Computed values

formula	space group	system	functional	remark	ΔHf (EF = E_VBM + Eg/2) [eV]
zircon-type YAsO4	I41/amd, No. 141	As interstitial, in the growth that favours it most	r2SCAN with HSE06 band edges	-	4.35
AlTaO4	C2/m	Al vacancy, in the growth that favours it most	r2SCAN with HSE06 band edges	further charges may be stable	3.78
Mg2ZnN2	I4/mmm	interstitial H, in the growth that favours it most	r2SCAN with HSE06 band edges	-	0.56
Ba1 In2 O4	P21/m, No. 11	In on the Ba site, in the growth that favours it most	r2SCAN with HSE06 band edges	further charges may be stable	1.13
Rb4Th2(P2Se6)3	P-1	F on Se's site, site 2i at 0.27 0.03 0.98, in the growth that favours it most	r2SCAN+rVV10 with HSE06 band edges	-	1.59
N4 Sr3 W1	Pmn21, No. 31	N on the W site, in the growth that favours it most	r2SCAN with HSE06 band edges	-	5.39
WMoSe4	Cmm2	W vacancy, in the growth that favours it most	r2SCAN+rVV10 with HSE06 band edges	-	3.26
Ge3 Si13	P1, No. 1	In on the Ge site, site 1a at 0.5 0.82 0.06, in the growth that favours it most	r2SCAN with HSE06 band edges	-	1.10
Au2 O3	Fdd2, No. 43	Cu at an interstitial site, in equilibrium with the phases into which the crystal would decompose	r2SCAN with HSE06 band edges	-	2.04
Ca3 Hf4 O12 Sr1	Pm, No. 6	Li on the Sr site, in the growth that favours it most	r2SCAN with HSE06 band edges	further charges may be stable	-0.20
Cu2CdGeTe2Se2	Fmm2	Cd vacancy, in the growth that favours it most	r2SCAN+rVV10 with HSE06 band edges	-	0.74
Al2 Ca1 O6 Si1	Cc, No. 9	N on the O site, site 4a at 0.4 0.09 0.63, in the growth that favours it most	r2SCAN with HSE06 band edges	further charges may be stable	1.24
Ag2 O3	Fdd2, No. 43	Tm on the Ag site, in equilibrium with the phases into which the crystal would decompose	r2SCAN with HSE06 band edges	-	0.55
IrSbP	P21/c	Si on P's site, in the growth that favours it most	r2SCAN with HSE06 band edges	-	0.22
BaCuSi2P3	P21/m	interstitial H, in the growth that favours it most	r2SCAN with HSE06 band edges	further charges may be stable	1.45
Bi2Se2S	Pnma	F on S's site, in the growth that favours it most	r2SCAN+rVV10 with HSE06 band edges	-	0.11
Cd2 S1 Se1	P3m1, No. 156	Li on the Cd site, site 1a at 0 0 0, in the growth that favours it most	r2SCAN+rVV10 with HSE06 band edges	-	0.37
scheelite-type CaMoO4	I41/a	Ca on Mo's site, in the growth that favours it most	r2SCAN with HSE06 band edges	-	5.13
ErMoO4Cl	C2/m	Er vacancy, in the growth that favours it most	r2SCAN with HSE06 band edges	further charges may be stable	4.76
Li2 O2 Pd1	Immm, No. 71	Mg on the Li site, in the growth that favours it most	r2SCAN with HSE06 band edges	further charges may be stable	1.52
wurtzite BeSe	-	Al on the Be site, in the growth that favours it most	r2SCAN with HSE06 band edges	-	0.76
Cd1 Se1	P63mc, No. 186	Cd on the Se site, site 2b at 1/3 2/3 0.44, in the growth that favours it most	r2SCAN+rVV10 with HSE06 band edges	further charges may be stable	1.33
Ca2 O8 Se3	P-1, No. 2	Ca interstitial, in the growth that favours it most	r2SCAN with HSE06 band edges	further charges may be stable	3.34
Al1 Mg1 Se4 Y1	Imma, No. 74	Se vacancy, site 8i at 0.24 0.25 1.0, in the growth that favours it most	r2SCAN+rVV10 with HSE06 band edges	further charges may be stable	0.38
Ba2InO3F	P4/nmm	Ba vacancy, site 2c at 0.25 0.25 0.38, in the growth that favours it most	r2SCAN with HSE06 band edges	further charges may be stable	0.96
Ag2 O2 Pd1	Immm, No. 71	O vacancy, in equilibrium with the phases into which the crystal would decompose	r2SCAN with HSE06 band edges	The perfect crystal gains by a distortion that a defect or a carrier set off in another calculation, so it is probably unstable at 0 K, and these numbers are for the undistorted form	0.74
O5 Pd1 Sr2 Zn1	Cmc21, No. 36	Zn on the Sr site, site 4a at 0 0.1 0, in equilibrium with the phases into which the crystal would decompose	r2SCAN with HSE06 band edges	-	0.61
Ag2 Ga2 Se1 Te3	C2, No. 5	Fe on the Ga site, in the growth that favours it most	r2SCAN+rVV10 with HSE06 band edges	-	0.34
NASICON-type NaHf2(AsO4)3	-	Pr on the Na site, in the growth that favours it most	r2SCAN with HSE06 band edges	-	1.97
O12 P2 W1 Zr2	Pbcn, No. 60	F on the O site, site 8d at 0.03 0.17 0.42, in the growth that favours it most	r2SCAN with HSE06 band edges	further charges may be stable	0.48
Ba3 O8 V2	R-3m, No. 166	Fe on the vanadium site, in the growth that favours it most	r2SCAN with HSE06 band edges	further charges may be stable	0.46
Ba1 Bi2 O6	P-31m, No. 162	O vacancy, in equilibrium with the phases into which the crystal would decompose	r2SCAN with HSE06 band edges	-	0.89